DFT results

With HSE06 + spin-orbit coupling, we obtain for holes in Mg<sub>2</sub>CaP<sub>2</sub> in P-3m1 a largest ratio of power factor to scattering time at 300 K of 8.2 ×10¹⁰ W/(m K² s), a largest ratio of power factor to scattering time at 600 K of 27 ×10¹⁰ W/(m K² s) and a largest ratio of power factor to scattering time at 900 K of 50 ×10¹⁰ W/(m K² s).
Calculations on Ga<sub>2</sub>Ag in P-3m1 with DFT (r2SCAN) yield an average Bader volume per Ag atom of 18.3 Å3 and an average Bader volume per Ga atom of 16.6 Å3.
With r2SCAN shifted to the HSE06 gap, we obtain for TlCu2O2 in Imma a computed absorption onset energy minus bandgap of 0.36 eV, a direct absorption onset at α = 10 μm⁻¹ of 2.61 eV, an α<sub>direct</sub> at λ = 589 nm of 0.00 per μm and a limiting efficiency of a 0.5-micrometre-thick solar cell based on the direct absorption spectrum of 11.2 %.
Calculations on Li2AuIn in F-43m with DFT (r2SCAN) yield a computed E<sub>g</sub> of 0.0 eV.
With DFT (r2SCAN), we obtain for Ir<sub>2</sub>RhScB<sub>2</sub> in Cmmm (remark: metallic, and in good metals electrons carry most of the heat) a ratio of bulk modulus to shear modulus of 1.98, a speed of sound (longitudinal) of 6.01 km/s, a transverse wave speed c<sub>T</sub> of 3.30 km/s, an average speed of sound of 3.68 km/s, a Debye temperature of 469 K and a glass limit of κ<sub>lat</sub> of 1.3 W/m·K.
Calculations on NpPb<sub>2</sub>Na<sub>3</sub>S<sub>6</sub> in C2/m with DFT (r2SCAN) yield an average net Bader charge per Na atom of 0.87 e, an average net Bader charge per Pb atom of 1.07 e, an average net Bader charge per Np atom of 2.05 e and an average net Bader charge per S atom of -1.13 e.
With DFT (r2SCAN), we obtain for Al<sub>2</sub>Pt<sub>3</sub>Sc in P6<sub>3</sub>/mmc (remark: metallic, and in good metals electrons carry most of the heat) a ratio of bulk modulus to shear modulus of 2.17, a speed of sound (longitudinal) of 4.84 km/s, a transverse wave speed c<sub>T</sub> of 2.59 km/s, an average speed of sound of 2.89 km/s, a Debye temperature of 342 K and a glass limit of κ<sub>lat</sub> of 0.88 W/m·K.
Calculations on Nb<sub>4</sub>FeS<sub>8</sub> in P6<sub>3</sub>/mmc with DFT (r2SCAN) yield a volume scaling exponent of the magnetic moment of 0.12 and a bulk modulus under hydrostatic loading of 76.7 GPa.
Calculations on V<sub>2</sub>NiSe<sub>4</sub> in C2/m with DFT (r2SCAN) yield a R at λ = 450 nm of 36 %, a R at λ = 550 nm of 35 %, a R at λ = 633 nm of 39 % and a R at λ = 650 nm of 39 %.
Calculations on BiRbCsF<sub>6</sub> in P-31c with DFT (r2SCAN) yield a Cs-site V<sub>zz</sub> of 5.43 ×10²¹ V/m², a Cs-site field-gradient asymmetry parameter of 0.00, a Cs NQCC (absolute value) of 0.451 MHz, a position of the highest-frequency peak in the cesium NQR spectrum of 0.097 MHz, a Rb-site V<sub>zz</sub> of 4.22 ×10²¹ V/m² and a Rb-site field-gradient asymmetry parameter of 0.00.
Calculations on Si<sub>Ga</sub> in GaPtCoTi in R3m (substituted fraction x = 1/8) with MACE-MPA-0 (machine-learned potential) yield a substitution energy of 0.1 eV.
With hybrid DFT (HSE06), we obtain for RbFeCl3·2H2O in Pcca, #54 a computed E<sub>g</sub>^dir of 4.06 eV.
With DFT (LDA), we obtain for Ga<sub>3</sub>InN<sub>2</sub>As<sub>2</sub> in P3m1 a ΔH<sub>f</sub> of -0.1 eV per atom.
With r2SCAN+rVV10, we obtain for HgTlCl<sub>3</sub> in Pnma a F<sub>vib</sub> including zero-point energy at 50 K of 17 meV/atom, a F<sub>vib</sub> including zero-point energy at 100 K of 8 meV/atom, a F<sub>vib</sub> including zero-point energy at 200 K of -25 meV/atom, a F<sub>vib</sub> including zero-point energy at 298 K of -69 meV/atom, a F<sub>vib</sub> including zero-point energy at 600 K of -249 meV/atom and a F<sub>vib</sub> including zero-point energy at 1000 K of -548 meV/atom.
With hybrid DFT (HSE06), we obtain for SnGe<sub>5</sub>S<sub>2</sub>Te<sub>4</sub> in Cm (uniaxial strain ∥ [100]: +2%, transverse dimensions constant) a computed minimum direct band gap of 0.707 eV, an E(ε) − E(0) of 2.308 meV/atom and an axial stress under uniaxial loading (tensile positive) of 1.300 GPa.
With MACE-MPA-0 (machine-learned potential), we obtain for CdZnPt<sub>8</sub>Mg<sub>6</sub> in Cmmm an incompressibility of 132 GPa.